DFT results

| Crystal | Symmetry | Method | Result |
|---|---|---|---|
| Ge3N4 | P21/m | r²SCAN | unit cell volume 185.2 Å³; number of atoms in the cell 14 |
| Co8 In1 Sc3 | P3m1 | r²SCAN | unit cell volume (12 atoms) 165.4 Å³ |
| Al1 Cu1 O1 Se1 | P4/nmm | r2SCAN+rVV10 | unit cell volume (Z = 2) 107.4 Å³ |
| hexagonal lanthanum oxysulfide | P-3m1 | rSCAN | unit cell volume 98.63 Å³; number of atoms in the cell 5 |
| B1 Ga1 P2 | P3m1 | GGA-PBEsol | unit cell volume (Z = 1) 62.24 Å³ |
| Hf1 O5 W1 | Pm | PET-OMat-S (machine-learned potential) | unit cell volume (Z = 1) 99.93 Å³ |
| C1 Ga1 N1 Nb1 | P-6m2 | vdW-DF3-opt2 | unit cell volume 85.21 Å³; number of atoms in the cell 8; volume per atom 10.65 Å³ |
| Gd2 Mg1 O6 Si1 | P2$_1$/c | GGA-PBE | unit cell volume (20 atoms) 217.0 Å³ |
| CaSnS2 | R-3m | vdW-DF3-opt2 | unit cell volume (hexagonal axes, 12 atoms) 286.8 Å³; volume per atom 23.90 Å³ |
| Hf1 Mo1 P3 Ta1 | R3 | TM | unit cell volume (hexagonal axes) 282.3 Å³; number of atoms in the cell 18 |
| ordered Hg$_{0.4}$Cd$_{0.6}$Se$_{0.6}$Te$_{0.4}$ | Cm | GGA-PBEsol | unit cell volume 615.4 Å³; number of atoms in the cell 20; volume per atom 30.77 Å³ |
| neodymium hexaboride (NdB$_6$) | Pm-3m | revTPSS | unit cell volume (Z = 1) 69.58 Å³ |
| barium metaniobate (BaNb$_2$O$_6$) | P4/mmm | r²SCAN | unit cell volume 127.7 Å³; number of atoms in the cell 9; volume per atom 14.19 Å³ |
| S1 Se3 Ta1 W1 | P3m1 | rVV10 | unit cell volume (Z = 1) 128.5 Å³ |
| N1 Ni1 Sc3 Zn2 | Fd-3m | r²SCAN | unit cell volume 1653 Å³; number of atoms in the cell 112; volume per atom 14.76 Å³ |
| ruarsite (RuAsS) | P2$_1$/c | r²SCAN | unit cell volume (12 atoms) 194.9 Å³ |
| Mo1 S8 Ta3 | Cm | rev-vdW-DF2 | unit cell volume 453.8 Å³; number of formula units Z 2; volume per atom 18.91 Å³ |
| Se1 Te2 Th1 | P2$_1$/m | HSEsol | unit cell volume 258.2 Å³; number of formula units Z 2 |
| Ge2 Pb3 Si1 | Imm2 | GGA-PBEsol | unit cell volume (12 atoms) 367.9 Å³; volume per atom 30.66 Å³ |
| Be3 Mg1 N6 P2 | P1 | r²SCAN | unit cell volume 102.1 Å³; number of formula units Z 1 |
| Ag1 Au1 In1 | R3m | MACE-MPA-0 (machine-learned potential) | unit cell volume (hexagonal axes) 182.2 Å³; number of atoms in the cell 9; volume per atom 20.25 Å³ |
| C$_2$H$_4$S$_2$ | Pna2$_1$ | rVV10 | unit cell volume (32 atoms) 431.0 Å³; volume per atom 13.47 Å³ |
| hexagonal titanium diboride | - | GGA-PBEsol | unit cell volume (Z = 1) 25.15 Å³; volume per atom 8.382 Å³ |
| Au1 In1 Ni2 | P4/mmm | WC | unit cell volume (4 atoms) 57.56 Å³ |
| Ag2 Pb1 | Fm-3m | GGA-PBE | unit cell volume (Z = 4) 305.8 Å³ |
| Bi1 Ga5 P2 Sb2 | R3m | r²SCAN | unit cell volume (hexagonal axes, 30 atoms) 776.1 Å³; volume per atom 25.87 Å³ |
| In1 Mg1 Zr2 | P4/mmm | GGA-PBEsol | unit cell volume (4 atoms) 84.50 Å³ |
| O7 Ru2 Zn2 | P-31m | r²SCAN | unit cell volume 167.9 Å³; number of atoms in the cell 11 |
| monoclinic WO2 | P21/c | vdW-DF2 | unit cell volume 143.2 Å³; number of atoms in the cell 12 |
| C2 P13 | R-3m | LAK | unit cell volume (hexagonal axes, Z = 3) 894.8 Å³ |
| LaCd4 | Fmmm | r2SCAN+D3(BJ) | unit cell volume (Z = 4) 502.0 Å³; volume per atom 25.10 Å³ |
| zinc-blende aluminium phosphide | - | GGA-PBE | unit cell volume 167.3 Å³; number of formula units Z 4 |